Simulation summary

crystal	theory	remark	result
Fm-3m Al(110) on I-42d ZnSnSb2(110), fit 3	r2SCAN+rVV10	this method failed a lab check: work of separation	interface separation energy 1.09 J/m^2
R3m BaTiO3(11-20) on F-43m GaAs(110)	r2SCAN+rVV10	-	interface separation energy 1.14 J/m^2; shortest nearest-neighbour distance across the interface 1.97 Å; interface dipole potential step ΔV -1.73 eV
cubic Ir(100)/hexagonal Nb5N6(10-10), coincidence cell 3	r2SCAN+rVV10	-	interface separation energy 5.21 J/m^2; shortest nearest-neighbour distance across the interface 2.12 Å; contact potential difference 2.19 eV
Fm-3m GdSb(100) on P4/nmm InBi(001)	r2SCAN+rVV10	-	interface separation energy 0.46 J/m^2; shortest nearest-neighbour distance across the interface 3.40 Å; contact potential difference -0.31 eV
face-centered cubic Pt(111)/monoclinic MoTe2(001)	r2SCAN+rVV10	-	interface separation energy 1.48 J/m^2; shortest nearest-neighbour distance across the interface 2.63 Å; contact potential difference 0.971 eV
CuAu(101) on Si3N4(10−10) (β-silicon nitride structure)	r2SCAN+rVV10	this method failed its lab check	work of interfacial separation per unit area 1.55 J/m^2; Wad (capped at 2γ_metal) 1.55 J/m^2; contact angle θ 84 °
tetragonal TaTe4(100)/monoclinic ZrO2(11-1)	r2SCAN+rVV10	this method failed a lab check: work of separation	interface separation energy 0.423 J/m^2
P-4m2 AlInAs2(100) [zincblende (110)] on P21/c As2Se3(010)	r2SCAN+rVV10	-	interface separation energy 0.50 J/m^2; shortest nearest-neighbour distance across the interface 2.47 Å; interface dipole potential step ΔV 0.23 eV
Fd-3m La2Hf2O7(110) on P21/c Ba2TiO4(10-1)	r2SCAN+rVV10	-	interface separation energy 1.02 J/m^2; shortest nearest-neighbour distance across the interface 2.04 Å; interface dipole potential step ΔV 0.756 eV
hexagonal CrSb(10-10)/tetragonal WSi2(101)	r2SCAN+rVV10	-	interface separation energy 2.04 J/m^2; shortest nearest-neighbour distance across the interface 2.56 Å; contact potential difference -0.21 eV
tetragonal Nb5Ge3(110)/hexagonal Cd(0001)	r2SCAN+rVV10	-	interface separation energy 2.18 J/m^2; shortest nearest-neighbour distance across the interface 2.85 Å; contact potential difference 0.02 eV
hexagonal Zn(10-10)/rhombohedral ZnPdF6(01-12)	r2SCAN+rVV10	this method failed a lab check: work of separation	interface separation energy 2.84 J/m^2
body-centered cubic Ta(110)/cubic InAs(110)	r2SCAN+rVV10	this method failed a lab check: work of separation	interface separation energy 2.57 J/m^2
monoclinic Ba2ZnO3(001)/orthorhombic CuSbS2(001)	r2SCAN+rVV10	-	interface separation energy 0.75 J/m^2; shortest nearest-neighbour distance across the interface 2.01 Å; interface dipole potential step ΔV -1.54 eV
tetragonal Cu2CdGeSe4(001)/tetragonal BaSrTi2O6(110) [perovskite (100)]	r2SCAN+rVV10	-	interface separation energy 0.856 J/m^2; shortest nearest-neighbour distance across the interface 1.92 Å; interface dipole potential step ΔV -0.198 eV
orthorhombic NbB(111)/CrB-type TaB(111)	r2SCAN+rVV10	-	interface separation energy 7.10 J/m^2; shortest nearest-neighbour distance across the interface 1.89 Å; contact potential difference -0.186 eV
cubic Ca3SnO(100)/orthorhombic CaSO4(010)	r2SCAN+rVV10	-	interface separation energy 0.539 J/m^2; shortest nearest-neighbour distance across the interface 2.19 Å; interface dipole potential step ΔV 0.0992 eV
hexagonal WSe2(0001)/monoclinic YTaO4(001)	r2SCAN+rVV10	-	interface separation energy 0.330 J/m^2; shortest nearest-neighbour distance across the interface 3.07 Å; interface dipole potential step ΔV -0.150 eV
P6/mmm VB2(10-11) on R-3c AlF3(11-20)	r2SCAN+rVV10	this method failed a lab check: work of separation	interface separation energy 0.488 J/m^2
cubic CsBr(110)/trigonal PtS2(0001)	r2SCAN+rVV10	-	interface separation energy 0.249 J/m^2; shortest nearest-neighbour distance across the interface 3.45 Å; interface dipole potential step ΔV -0.433 eV
B1 KF(100)/cubic NaCl(100)	r2SCAN+rVV10	-	interface separation energy 0.195 J/m^2; shortest nearest-neighbour distance across the interface 2.33 Å; interface dipole potential step ΔV -0.846 eV
cubic VH2(110)/tetragonal Sr2ZnN2(001)	r2SCAN+rVV10	this method failed a lab check: work of separation	interface separation energy 1.58 J/m^2
rhombohedral BiAlO3(11-20)/tetragonal BaSrTi2O6(100) [perovskite (110)]	r2SCAN+rVV10	-	interface separation energy 2.70 J/m^2; shortest nearest-neighbour distance across the interface 1.87 Å; interface dipole potential step ΔV 0.527 eV
cubic ZrC(100)/cubic ZrB12(100)	r2SCAN+rVV10	-	interface separation energy 3.15 J/m^2; shortest nearest-neighbour distance across the interface 1.56 Å; contact potential difference -0.957 eV